Computed values

rSCAN gives HfPbO3 (space group R3m) a unit cell volume (hexagonal axes) of 215.5 Å³, a number of formula units Z of 3 and a volume per atom of 14.37 Å³.

PET-OMat-S (machine-learned potential) gives Pt3Mo (space group P63/mmc) a unit cell volume of 124.1 Å³ and a number of atoms in the cell of 8.

SevenNet-l3i5 (machine-learned potential) gives NiTiGe2 (space group Pmn21) a unit cell volume of 117.6 Å³ and a number of formula units Z of 2.

HISS predicts that Mg2CdSTe2 (space group C222) has a unit cell volume of 321.0 Å³ and a number of formula units Z of 2.

PET-OMat-S (machine-learned potential) gives Au3YB2 (space group P6/mmm) a unit cell volume of 93.86 Å³, a number of atoms in the cell of 6 and a volume per atom of 15.64 Å³.

DFT (r2SCAN) gives PtPdLa2O6 (space group C2/m) a unit cell volume of 271.2 Å³ and a number of atoms in the cell of 20.

DFT (r2SCAN) gives Hf5Sr4N9 (space group P21/m) a unit cell volume of 505.1 Å³ and a number of formula units Z of 2.

DFT (r2SCAN) gives GaBe2CuTe4 (space group I-42m) a unit cell volume of 398.9 Å³ and a number of formula units Z of 2.

SevenNet-0 (machine-learned potential) gives Ru2CaO6 (space group P-31m) a unit cell volume of 118.0 Å³ and a number of atoms in the cell of 9.

HISS gives Hf4KCs3Te8 (space group R3m) a unit cell volume (hexagonal axes) of 1594 Å³ and a number of atoms in the cell of 48.

PET-OMat-S (machine-learned potential) predicts that Al6Ni4PtIr (space group I4mm) has a unit cell volume of 308.9 Å³ and a number of atoms in the cell of 24.

MS-B86bl gives Ga3Ba2Si (space group P6/mmm) a unit cell volume (12 atoms) of 338.1 Å³.

SevenNet-0 (machine-learned potential) gives GeSi4C4Sn (space group R3m) a unit cell volume (hexagonal axes) of 401.7 Å³ and a number of atoms in the cell of 30.

DFT (LDA) gives TlRbO2 (space group R-3m) a unit cell volume (hexagonal axes, Z = 3) of 191.4 Å³.

MACE-MPA-0 (machine-learned potential) gives TiZr2N3 (space group P-62c) a unit cell volume (12 atoms) of 147.8 Å³.

rVV10 gives InPbTe (space group R-3m) a unit cell volume (hexagonal axes) of 711.9 Å³ and a number of atoms in the cell of 18.

EAM (force field) gives AlCu (space group Pm-3m) a unit cell volume (2 atoms) of 27.99 Å³.

DFT (r2SCAN) predicts that Ti8AlB18 (space group P6/mmm) has a unit cell volume (27 atoms) of 229.2 Å³ and a volume per atom of 8.490 Å³.

rigid-ion Morse (force field) predicts that ZnCa2O3 (space group Cmc21) has a unit cell volume of 355.0 Å³, a number of atoms in the cell of 24 and a volume per atom of 14.79 Å³.

DFT (r2SCAN) gives NbHfSr2O6 (space group P4/mmm) a unit cell volume (Z = 1) of 135.7 Å³.

mBEEF predicts that Ta3Sn (space group Pm-3n) has a unit cell volume of 143.5 Å³ and a number of formula units Z of 2.

DFT (LDA) predicts that SnAuAgO2 (space group C2/c) (remark: doubtful: it relaxed to a cell whose proportions differ from the given one's by over 8%) has a unit cell volume (20 atoms) of 309.5 Å³ and a volume per atom of 15.47 Å³.

r2SCAN+rVV10+SOC gives ZnPb3STe3 (space group Amm2) a unit cell volume (Z = 2) of 505.2 Å³ and a volume per atom of 31.57 Å³.

DFT-PBE gives Zn3Mn (space group P4/mmm) a unit cell volume (4 atoms) of 55.77 Å³.

DFT-PBEsol predicts that Ti2TaC (space group P63/mmc) has a unit cell volume (Z = 2) of 111.5 Å³ and a volume per atom of 13.93 Å³.

DFT (r2SCAN) predicts that Co2Cu13 (space group C2/m) has a unit cell volume of 344.8 Å³ and a number of atoms in the cell of 30.

PET-MAD-S 1.6 (machine-learned potential) gives Zr4Si2CN (space group P-3m1) a unit cell volume of 127.6 Å³ and a number of atoms in the cell of 8.

DFT (LDA) gives Rb2CaI3Cl (space group Immm) a unit cell volume (Z = 2) of 550.5 Å³.

PET-OMat-S (machine-learned potential) predicts that Hg4S3Se (space group Cm) has a unit cell volume of 446.5 Å³, a number of formula units Z of 2 and a volume per atom of 27.90 Å³.

GFN1-xTB (tight binding) gives Ga3AlAsP3 (space group R3m) a unit cell volume (hexagonal axes) of 538.0 Å³, a number of formula units Z of 3 and a volume per atom of 22.42 Å³.

DFT-PBEsol gives monoclinic HfO2 (space group P21/c) a unit cell volume of 135.4 Å³, a number of atoms in the cell of 12 and a volume per atom of 11.28 Å³.

SevenNet-0 (machine-learned potential) predicts that HgCd5S4Se2 (space group P3m1) has a unit cell volume of 331.7 Å³ and a number of formula units Z of 1.